Calculated properties

## HfGeTe₄ (Cmc2₁)
perturbation theory (r2SCAN) results
electronic dielectric constant supplied to AMSET: 13.3

## copper tantalum telluride (P4̄3m), temperature: 600, bands: hse06, carriers: electrons, doping: 19
perturbation theory (r2SCAN) results
electronic dielectric constant supplied to AMSET: 8.9

## RbMg₄P₃ (R3̄m)
perturbation theory (r2SCAN) results
electronic dielectric constant supplied to AMSET: 5.9

## BiSiSe3 (R-3), temperature: 600, bands: hse06, carriers: electrons, doping: 19
perturbation theory (r2SCAN) results
electronic dielectric constant supplied to AMSET: 9.6

## Ga₄GeSb₂Se (I4̄2m)
perturbation theory (r2SCAN) results
electronic dielectric constant supplied to AMSET: 14.4

## Ba₃Al₂Sb₄ (C2/c), temperature: 900, bands: hse06, carriers: holes, doping: 19
perturbation theory (r2SCAN) results
electronic dielectric constant supplied to AMSET: 9.7

## Zn₂Ni₃O₈ (C2/m)
perturbation theory (r2SCAN+U) results
electronic dielectric constant supplied to AMSET: 8.9